First-principles data

PdCuTe3 [P-3m1] by r²SCAN+rVV10 → cell volume V 1941 Å³, number of formula units Z 16, volume per atom 24.26 Å³
Cu2YCaGe2 [P-3m1] by PET-OMAD-S (machine-learned potential) → cell volume V 114.3 Å³, number of formula units Z 1
PbSrO3 [Pm-3m] by HSE06 → volume of the unit cell 74.80 Å³, number of atoms in the cell 5
KNaI2O6 [P2_1/c] by r²SCAN → volume of the conventional unit cell 339.2 Å³, number of formula units Z 2
BiAgRaTe3 [Cmcm] by r²SCANh → volume of the unit cell 825.6 Å³, number of atoms in the cell 24
Pd2GeS6 [C2/m] by r²SCAN+D3(BJ) → unit cell volume 346.6 Å³, number of atoms in the cell 18, volume per atom 19.25 Å³
Na2Ti2Sb2O [I4/mmm] by optB86b-vdW → cell volume V (14 atoms) 282.0 Å³
AlBN2 [P-4m2] by PBEsol → cell volume 32.25 Å³, number of formula units Z 1, volume per atom 8.062 Å³
In2SnI4 [C2/m] by SG4 → volume of the conventional unit cell 605.2 Å³, number of atoms in the cell 14
wurtzite InP [P6_3mc] by PBEsol → cell volume (4 atoms) 101.3 Å³
Rh5Pd3W [Imm2] by r²SCAN → unit-cell volume 256.1 Å³, number of atoms in the cell 18
B2 VFe by LDA → conventional cell volume (2 atoms) 22.12 Å³, volume per atom 11.06 Å³
Zn2Cd2MgTe5 [R3m] by HSE06 → unit cell volume (hexagonal axes) 974.0 Å³, number of atoms in the cell 30, volume per atom 32.47 Å³
LaRbS2 [R-3m] by LAK → unit-cell volume (hexagonal axes, 12 atoms) 376.4 Å³, volume per atom 31.37 Å³
GaAl2In3Sb6 [P31m] by MACE-MPA-0 (machine-learned potential) → cell volume V 395.2 Å³, number of formula units Z 1
MoTiGe [R3m] by LDA → cell volume V (hexagonal axes, 9 atoms) 152.2 Å³
Rb2CuAgZn2Se4 [C2/m] by r²SCAN → unit cell volume (Z = 2) 538.1 Å³
MgP2 [Pna2_1] by PET-OMAD-S (machine-learned potential) → volume of the unit cell 275.6 Å³, number of formula units Z 4, volume per atom 22.97 Å³
Mg4SnB2 [C2/m] by r²SCAN → unit-cell volume (112 atoms) 1872 Å³, volume per atom 16.71 Å³
Ga2CuAg [I4/mmm] by r²SCAN → unit cell volume 122.2 Å³, number of formula units Z 2
elpasolite TbNaCs2Cl6 by PET-OMat-S (machine-learned potential) → unit-cell volume (40 atoms) 1305 Å³
ZrMoN2 [P-6m2] by MS-PBEl → volume of the conventional unit cell 43.90 Å³, number of formula units Z 1, volume per atom 10.97 Å³
AlGaN2 [Pmn2_1] by PBE → cell volume V 89.75 Å³, number of atoms in the cell 8
NbFe3Ni12 [P4/mmm] by r²SCAN → unit cell volume 178.7 Å³, number of atoms in the cell 16